{"compound": "orthorhombic LaCrCl3F3", "space_group": "Fmm2", "method": "r²SCAN", "volume of the conventional unit cell (Z = 4) [Å³]": 799.2}
{"compound": "tetragonal CdZnGeSe4", "space_group": "I-4", "method": "PBEsol", "unit cell volume (14 atoms) [Å³]": 346.2, "volume per atom [Å³]": 24.73}
{"compound": "tetragonal HgBa2CuO4", "space_group": "P4/mmm", "method": "PBEsol", "volume of the conventional unit cell [Å³]": 144.2, "number of formula units Z": 1}
{"compound": "tetragonal ThMnSi", "space_group": "P4/nmm", "method": "r²SCAN", "unit-cell volume [Å³]": 124.6, "number of atoms in the cell": 6, "volume per atom [Å³]": 20.77}
{"compound": "rhombohedral Tl3La3HfS8", "space_group": "R-3m", "method": "r²SCAN+rVV10", "unit cell volume (hexagonal axes) [Å³]": 1315, "number of formula units Z": 3}
{"compound": "hexagonal Cs2AgAuSe2", "space_group": "P-6m2", "method": "WC", "unit-cell volume (Z = 1) [Å³]": 188.7}
{"compound": "omega-phase zirconium", "method": "PBEsol", "volume of the unit cell (3 atoms) [Å³]": 66.68}
{"compound": "trigonal NiCu5", "space_group": "P-3m1", "method": "MACE-MPA-0 (machine-learned potential)", "volume of the unit cell [Å³]": 70.86, "number of atoms in the cell": 6}